r²SCAN run on Zr3Sc4O12 [P1, #1] (remark: signs depend on the cell's orientation) finished: electrons' part of the Pockels coefficient (r22) = 0.08 pm/V, electrons' part of the Pockels coefficient (r32) = -0.07 pm/V, electrons' part of the Pockels coefficient (r11) = 0.05 pm/V, electrons' part of the Pockels coefficient (r12) = -0.02 pm/V, electrons' part of the Pockels coefficient (r33) = 0.01 pm/V, electrons' part of the Pockels coefficient (r43) = -0.07 pm/V
r2SCAN and r2SCAN+rVV10 run on MoW3Se4S4 [P-6m2, #187] (remark: signs depend on the cell's orientation) finished: electrons' part of the Pockels coefficient (r22) = -0.33 pm/V
r2SCAN and r2SCAN+rVV10 run on AlGaMgSe4 [I-4, #82] (remark: signs depend on the cell's orientation) finished: electrons' part of the Pockels coefficient (r63) = -2.25 pm/V, electrons' part of the Pockels coefficient (r41) = -2.16 pm/V, electrons' part of the Pockels coefficient (r13) = 0.73 pm/V, electrons' part of the Pockels coefficient (r51) = 0.70 pm/V
r²SCAN run on BeMgSi2As4 [I-4, #82] (remark: signs depend on the cell's orientation) finished: electrons' part of the Pockels coefficient (r63) = 2.24 pm/V, electrons' part of the Pockels coefficient (r41) = 2.14 pm/V, electrons' part of the Pockels coefficient (r13) = -0.46 pm/V, electrons' part of the Pockels coefficient (r51) = -0.44 pm/V
r²SCAN run on Mg3TeO6 [R3, #146] (remark: signs depend on the cell's orientation) finished: electrons' part of the Pockels coefficient (r33) = 0.59 pm/V, electrons' part of the Pockels coefficient (r13) = 0.02 pm/V, electrons' part of the Pockels coefficient (r11) = 0.43 pm/V, electrons' part of the Pockels coefficient (r22) = -0.38 pm/V, electrons' part of the Pockels coefficient (r41) = 0.00 pm/V, electrons' part of the Pockels coefficient (r51) = 0.02 pm/V
r2SCAN and r2SCAN+rVV10 run on ZnCd3Se4 [P-43m, #215] (remark: signs depend on the cell's orientation) finished: electrons' part of the Pockels coefficient (r41) = -2.84 pm/V
r²SCAN run on La6ZnGe2S14 [P3] (remark: signs depend on the cell's orientation) finished: electrons' part of the Pockels coefficient (r13) = 0.41 pm/V, electrons' part of the Pockels coefficient (r51) = 0.41 pm/V, electrons' part of the Pockels coefficient (r22) = -0.14 pm/V, electrons' part of the Pockels coefficient (r33) = -0.50 pm/V, electrons' part of the Pockels coefficient (r41) = 0.00 pm/V, electrons' part of the Pockels coefficient (r11) = 0.04 pm/V
r2SCAN and r2SCAN+rVV10 run on Cu2MgSiTe3S [Cm] (remark: signs depend on the cell's orientation) finished: electrons' part of the Pockels coefficient (r42) = -3.55 pm/V, electrons' part of the Pockels coefficient (r23) = -3.81 pm/V, electrons' part of the Pockels coefficient (r51) = 2.06 pm/V, electrons' part of the Pockels coefficient (r13) = 2.37 pm/V, electrons' part of the Pockels coefficient (r33) = -1.43 pm/V, electrons' part of the Pockels coefficient (r53) = 0.77 pm/V